Simulation summary

Crystal	Symmetry	Functional	Remark	Result
CaNi₂B	P6₂22	r2SCAN meta-GGA	-	unit cell volume 158.4 Å³; number of formula units Z 3; volume per atom 13.20 Å³
Cs₂PtP₂	Cmcm	r²SCAN+rVV10	-	unit cell volume (20 atoms) 623.6 Å³; volume per atom 31.18 Å³
BeGeCTe	I212121	r2SCAN meta-GGA	-	unit cell volume (16 atoms) 269.7 Å³; volume per atom 16.86 Å³
LiAg₄	I4/mmm	r2SCAN meta-GGA	-	unit cell volume (10 atoms) 167.4 Å³
Li₂₃Zr₁₂N₂₃	R3	r2SCAN meta-GGA	-	unit cell volume (hexagonal axes, 174 atoms) 1820 Å³; volume per atom 10.46 Å³
Mn₂FeCo	I4/mmm	MEAM (force field)	-	unit cell volume (Z = 2) 93.95 Å³; volume per atom 11.74 Å³
Pb₃Hg₂Se₃Te₂	Cm	HSE06 hybrid DFT	doubtful: it relaxed to a cell whose proportions differ from the given one's by over 8%	unit cell volume 622.3 Å³; number of atoms in the cell 20
Ba₃ONBr	P3m1	r²SCAN+rVV10	-	unit cell volume (Z = 1) 157.5 Å³
WMoNbO₉	P4mm	SevenNet-0 (machine-learned potential)	-	unit cell volume (Z = 1) 179.6 Å³
Rb₂MnCl₅Br	I4mm	r2SCAN meta-GGA	-	unit cell volume (18 atoms) 501.7 Å³; volume per atom 27.87 Å³
Pd₃FePt₄	P4/mmm	HSE06 hybrid DFT	-	unit cell volume (8 atoms) 118.7 Å³
CaCuO2	P4/mmm	rMS-RPBEl	-	unit cell volume 48.90 Å³; number of atoms in the cell 4
Cs₂YbCl₄	I4/mmm	N12	-	unit cell volume (14 atoms) 485.4 Å³
ScSb	P63/mmc	r²SCAN+rVV10	-	unit cell volume 102.7 Å³; number of atoms in the cell 4
Hg₂SbF₇	P2/m	r²SCAN+D4	-	unit cell volume 353.6 Å³; number of atoms in the cell 20
CaTiO₃	R3c	r²SCAN+U	-	unit cell volume (hexagonal axes) 340.5 Å³; number of formula units Z 6